When V5Ge (space group #65) (under 5 GPa pressure) is calculated with r²SCAN+D3(BJ)-ATM, the mean density of states in a window of roughly ±0.2 eV centred on E_F is 0.794 states/eV per atom.